{"formula": "CdPd7Se16O40", "sg": "P-1", "xc": "HSE06+D3", "unit cell volume (Z = 1) [Å³]": 922.2}
{"formula": "Janus SnSSe", "sg": "P3m1", "xc": "rev-vdW-DF2", "unit cell volume (Z = 1) [Å³]": 73.88, "volume per atom [Å³]": 24.63}
{"formula": "KSbSe2", "sg": "P-1", "xc": "HSE06+D3", "unit cell volume (Z = 4) [Å³]": 454.9}
{"formula": "Au4Ag4Cd", "sg": "I4/mmm", "xc": "MACE-MPA-0 (machine-learned potential)", "unit cell volume [Å³]": 329.0, "number of formula units Z": 2}
{"formula": "Ge3P4", "sg": "Fd-3m", "xc": "DFT-PBEsol", "unit cell volume (56 atoms) [Å³]": 1068}
{"formula": "MgCdZn2Se4", "sg": "Pmm2", "xc": "DFT-r2SCAN", "unit cell volume (8 atoms) [Å³]": 200.4, "volume per atom [Å³]": 25.04}
{"formula": "TaTiCo3Al3", "sg": "Pmm2", "xc": "rVV10", "remark": "doubtful: the cells may be in different spin or electronic states, so their differences needn't come from the stated change", "unit cell volume (8 atoms) [Å³]": 111.1, "volume per atom [Å³]": 13.88}
{"formula": "SrLaAgSSe2", "sg": "Cmcm", "xc": "r2SCAN+D3(BJ)-ATM", "unit cell volume (24 atoms) [Å³]": 625.7}
{"formula": "La4YSn3", "sg": "I4/mcm", "xc": "DFT-r2SCAN", "unit cell volume (Z = 4) [Å³]": 1014}
{"formula": "In5P4As", "sg": "I-4", "xc": "DFT-PBEsol", "unit cell volume [Å³]": 518.3, "number of formula units Z": 2}
{"formula": "hexagonal nickel monosulfide", "xc": "DFT-PBE", "unit cell volume [Å³]": 53.84, "number of formula units Z": 2, "volume per atom [Å³]": 13.46}
{"formula": "TaW4MoAs6", "sg": "P3m1", "xc": "SevenNet-0 (machine-learned potential)", "unit cell volume [Å³]": 216.9, "number of formula units Z": 1}
{"formula": "Nb3Se5Cl7", "sg": "P21/m", "xc": "SCAN", "unit cell volume (Z = 2) [Å³]": 790.8}
{"formula": "KCoP", "sg": "P4/nmm", "xc": "r2SCAN+rVV10", "unit cell volume [Å³]": 144.2, "number of formula units Z": 2}
{"formula": "VNbCN", "sg": "C2/m", "xc": "MACE-MPA-0 (machine-learned potential)", "unit cell volume (Z = 4) [Å³]": 162.8}
{"formula": "Ba2ZnZrS5", "sg": "P-1", "xc": "DFT-r2SCAN", "unit cell volume (Z = 2) [Å³]": 457.2, "volume per atom [Å³]": 25.40}
{"formula": "AsSbSe3", "sg": "Pnma", "xc": "DFT (LDA)", "unit cell volume [Å³]": 492.1, "number of atoms in the cell": 20, "volume per atom [Å³]": 24.60}
{"formula": "CsNi3S4", "sg": "P6/mmm", "xc": "DFT-r2SCAN", "unit cell volume [Å³]": 188.4, "number of formula units Z": 1, "volume per atom [Å³]": 23.55}
{"formula": "TaGe", "sg": "Cmmm", "xc": "DFT-r2SCAN", "unit cell volume (4 atoms) [Å³]": 77.18}
{"formula": "Cu2Sb-type manganese aluminum germanide", "sg": "P4/nmm", "xc": "SevenNet-l3i5 (machine-learned potential)", "unit cell volume (Z = 2) [Å³]": 89.62}
{"formula": "Mg11BeSnSi11As24", "sg": "P1", "xc": "r2SCANh", "unit cell volume [Å³]": 1113, "number of formula units Z": 1, "volume per atom [Å³]": 23.19}
{"formula": "NaMgAs", "sg": "F-43m", "xc": "rSCAN", "unit cell volume [Å³]": 274.9, "number of atoms in the cell": 12}
{"formula": "cubic potassium silicofluoride", "xc": "PET-MAD-S 1.6 (machine-learned potential)", "unit cell volume [Å³]": 520.6, "number of formula units Z": 4}
{"formula": "LaAl", "sg": "Cmcm", "xc": "r2SCAN+D4", "unit cell volume [Å³]": 420.6, "number of atoms in the cell": 16, "volume per atom [Å³]": 26.29}
{"formula": "Ca3Ga2As4", "sg": "C2/c", "xc": "PET-MAD-S 1.6 (machine-learned potential)", "unit cell volume (Z = 4) [Å³]": 874.3, "volume per atom [Å³]": 24.29}
{"formula": "Ga2AlP3", "sg": "P3m1", "xc": "PET-OMAD-S (machine-learned potential)", "unit cell volume [Å³]": 121.4, "number of formula units Z": 1, "volume per atom [Å³]": 20.23}
{"formula": "Cd2CoTeO6", "sg": "P21/c", "xc": "r2SCAN+U", "unit cell volume (Z = 2) [Å³]": 232.0, "volume per atom [Å³]": 11.60}
{"formula": "TiPtSn", "sg": "P63/mmc", "xc": "DFT-PBEsol", "unit cell volume (6 atoms) [Å³]": 103.3}
{"formula": "caesium zirconate", "sg": "Cmcm", "xc": "DFT-r2SCAN", "unit cell volume (Z = 4) [Å³]": 522.2}
{"formula": "PtHg2Zn3", "sg": "P4/mmm", "xc": "SG4", "unit cell volume (Z = 1) [Å³]": 99.81}
{"formula": "Zn2SiGeN4", "sg": "Pc", "xc": "DFT-PBEsol", "unit cell volume (16 atoms) [Å³]": 172.6, "volume per atom [Å³]": 10.79}
{"formula": "θ-tantalum mononitride", "sg": "P-6m2", "xc": "r2SCAN+D3(BJ)-ATM+SOC", "unit cell volume (2 atoms) [Å³]": 21.40}